Calculated properties

With SG4, we obtain for orthorhombic Pb4O2TeSe (#38) a unit cell volume of 404.6 Å³, a number of atoms in the cell of 16 and a volume per atom of 25.29 Å³.

Calculations on orthorhombic intermetallic YRhAuIn (#47) with MACE-MPA-0 (machine-learned potential) (remark: doubtful: it relaxed to a cell whose proportions differ from the given one's by over 8%) yield a unit cell volume (Z = 1) of 79.88 Å³ and a volume per atom of 19.97 Å³.

With r2SCAN, we obtain for cubic CaPd3H (calcium palladium hydride) (#221) a unit cell volume (Z = 1) of 70.30 Å³.

Calculations on tetragonal NaTl2ScF6 (sodium thallium scandium fluoride) (#123) with r2SCAN yield a unit cell volume (Z = 1) of 156.9 Å³ and a volume per atom of 15.69 Å³.

With r2SCAN, we obtain for LaRhGe (I41md) a unit cell volume (12 atoms) of 271.7 Å³ and a volume per atom of 22.64 Å³.

Calculations on rhombohedral Zr8Pb3C7 (zirconium lead carbide) (#166) with r2SCAN yield a unit cell volume (hexagonal axes, Z = 3) of 891.5 Å³.

With PBE, we obtain for trigonal Ge2Si3C5 (#156) a unit cell volume of 111.8 Å³ and a number of formula units Z of 1.

With PET-OMat-S (machine-learned potential), we obtain for rhombohedral Al3Fe3Se4O4 (#160) a unit cell volume (hexagonal axes) of 650.2 Å³ and a number of formula units Z of 3.

Calculations on Au4Ag2ZnCd (I4/mmm) with PET-MAD-S 1.6 (machine-learned potential) yield a unit cell volume of 279.7 Å³ and a number of atoms in the cell of 16.

Calculations on monoclinic Na2BaCeSe4 (sodium barium cerium selenide) (#10) with r²SCAN+rVV10 yield a unit cell volume (8 atoms) of 230.2 Å³.

With PBEsol, we obtain for tetragonal BeSiBi2 (#122) a unit cell volume (16 atoms) of 428.1 Å³.

Calculations on NbO(PO4) (P4/n) with r2SCAN yield a unit cell volume (14 atoms) of 169.1 Å³.